Sr2ZnBi2 (space group Ibam, orthorhombic) was studied in r²SCAN+rVV10, where its unit cell volume (Z = 4) equals 662.4 Å³ and its volume per atom equals 33.12 Å³.
Au (space group Fm-3m, cubic) was studied in SCAN, where its unit cell volume (4 atoms) equals 69.64 Å³ and its volume per atom equals 17.41 Å³.
SrFeGaO4 (space group P2/m) was studied in r²SCAN+U+rVV10, where its unit cell volume equals 179.1 Å³ and its number of atoms in the cell equals 14.
AlGa3PAs3 (space group Pm) was studied in PET-OMat-S (machine-learned potential), where its unit cell volume equals 183.9 Å³ and its number of atoms in the cell equals 8.
gamma-Si3N4 was studied in rVV10, where its unit cell volume (56 atoms) equals 479.4 Å³ and its volume per atom equals 8.560 Å³.
BaTiO3 (space group Amm2) was studied in DFT (PBEsol), where its unit cell volume equals 126.8 Å³ and its number of atoms in the cell equals 10.
Sc2Al3Ge2 (space group C2/m, monoclinic) was studied in DFT (r2SCAN), where its unit cell volume equals 246.5 Å³ and its number of atoms in the cell equals 14.
Within r²SCAN+rVV10, Ni2FeSe3 (space group Pmmn, orthorhombic) is found to have a unit cell volume of 224.9 Å³ and a number of atoms in the cell of 12.
HgMg2S2Te (space group P3m1, trigonal) was studied in PET-MAD-S 1.6 (machine-learned potential), where its unit cell volume equals 323.0 Å³ and its number of formula units Z equals 2.
Within DFT (r2SCAN), Ag3NbS4 (space group I-43m, cubic) is found to have a unit cell volume (Z = 2) of 314.0 Å³.
Within DFT (PBE), LaCo2As2 (space group I4/mmm, tetragonal) is found to have a unit cell volume of 174.5 Å³ and a number of formula units Z of 2.
InNbP2O8 (space group C2/m, monoclinic) was studied in hybrid DFT (HSE06), where its unit cell volume equals 393.5 Å³ and its number of atoms in the cell equals 24.
Within BEEF-vdW, Pt4Pd3Si (space group I4/mmm, tetragonal) is found to have a unit cell volume (Z = 2) of 245.6 Å³.
Li2AuIn (space group F-43m, cubic) was studied in DFT (r2SCAN), where its unit cell volume (Z = 4) equals 271.8 Å³ and its volume per atom equals 16.99 Å³.
Within DFT (PBE), monoclinic BaCO3 (space group P21/m) is found to have a unit cell volume (10 atoms) of 162.1 Å³.
Ni3Al4 (space group C2/m, monoclinic) was studied in PET-OMAD-S (machine-learned potential), where its unit cell volume (Z = 2) equals 197.9 Å³.